CuNi2Zr3 [Cmmm, No. 65]; DFT (PBEsol); unit cell volume (12 atoms) 194.2 Å³
Be6Li6K8SiF30 [P3, No. 143]; r2SCAN+rVV10; volume of the conventional unit cell 781.8 Å³; number of atoms in the cell 51
body-centered cubic elemental tin; DFT (PBEsol); unit cell volume 52.04 Å³; number of atoms in the cell 2; volume per atom 26.02 Å³
Pb3Sn3SeS2Te3 [Cm, No. 8]; rVV10; unit cell volume 745.8 Å³; number of formula units Z 2
Ag3Cu5O4 [C2]; r2SCAN meta-GGA; cell volume V (Z = 2) 354.4 Å³; volume per atom 14.77 Å³
ordered SrBr1.75Cl0.25 [Pm, No. 6]; TM; cell volume 403.2 Å³; number of atoms in the cell 12
FrGeF5 [Imma, No. 74]; r2SCAN meta-GGA; unit cell volume 535.6 Å³; number of atoms in the cell 28; volume per atom 19.13 Å³
Mg2P2O7 [P21/c]; DFT (PBEsol); conventional cell volume 232.8 Å³; number of atoms in the cell 22; volume per atom 10.58 Å³
Hf3Si3N8 [R3, No. 146]; PET-OMat-S (machine-learned potential); unit cell volume (hexagonal axes) 497.7 Å³; number of formula units Z 3
In3OsHf2 [P63/mmc, No. 194]; PET-OMAD-S (machine-learned potential); unit-cell volume (12 atoms) 234.9 Å³
RuV2N [P63/mmc, No. 194]; r2SCAN meta-GGA; volume of the conventional unit cell 88.88 Å³; number of formula units Z 2
In3La [Pm-3m, No. 221]; MACE-MPA-0 (machine-learned potential); unit-cell volume 110.1 Å³; number of formula units Z 1
Mg2Cu2SnGe [P-4m2]; r2SCAN meta-GGA; volume of the unit cell 109.7 Å³; number of atoms in the cell 6; volume per atom 18.29 Å³
BiLiCs2I6 [P4/mmm, No. 123]; DFT (PBE); unit-cell volume (10 atoms) 475.1 Å³
ordered Sn0.375Si0.625 [Amm2, No. 38]; PET-OMAD-S (machine-learned potential); cell volume V 398.0 Å³; number of atoms in the cell 16; volume per atom 24.87 Å³
SrGaO [C2/m]; r2SCAN meta-GGA; unit-cell volume 2727 Å³; number of atoms in the cell 144
Ir3RuW4 [Fmm2, No. 42]; DFT (PBEsol); cell volume V (32 atoms) 470.5 Å³
B1 gallium mononitride; SevenNet-0 (machine-learned potential); volume of the unit cell (Z = 4) 78.27 Å³
RuY3O7 [C2221, No. 20]; r2SCAN meta-GGA; unit cell volume (44 atoms) 568.5 Å³; volume per atom 12.92 Å³
W [Im-3m]; DFT (PBE); unit-cell volume (2 atoms) 32.23 Å³
RaI4 [P-1, No. 2]; PET-MAD-S 1.6 (machine-learned potential); unit cell volume (Z = 2) 445.3 Å³; volume per atom 44.53 Å³
MgPd2Ga2Sn [R3m]; DFT-LDA; unit cell volume (hexagonal axes, Z = 3) 330.1 Å³; volume per atom 18.34 Å³
germanium-IV; rev-vdW-DF2; conventional cell volume (16 atoms) 351.6 Å³
Sn7Ag3 [Im-3m, No. 229]; r2SCAN+rVV10; unit cell volume (40 atoms) 987.2 Å³
calcium indium oxide [I4/mmm, No. 139]; DFT (PBEsol); unit cell volume (Z = 2) 181.8 Å³
rock-salt scandium monoarsenide; HSE06 hybrid DFT; cell volume V 163.6 Å³; number of formula units Z 4
GaCuSc2 [P4/mmm, No. 123]; PET-OMAD-S (machine-learned potential); volume of the conventional unit cell (4 atoms) 69.84 Å³; volume per atom 17.46 Å³
YAG (yttrium aluminium garnet) [Ia-3d, No. 230]; r2SCAN meta-GGA; unit-cell volume 1733 Å³; number of formula units Z 8
Mg2SSe [Fmmm]; r2SCAN meta-GGA; unit cell volume 1212 Å³; number of formula units Z 16
VNb2C2 [P4/mbm, No. 127]; r2SCAN-L; cell volume V 112.1 Å³; number of atoms in the cell 10
magnesium metastannate [Pnma, No. 62]; HSE06 hybrid DFT; cell volume (Z = 4) 218.3 Å³
Cs2Mg2SbBi [P4mm, No. 99]; HSE06 hybrid DFT; unit cell volume 226.6 Å³; number of atoms in the cell 6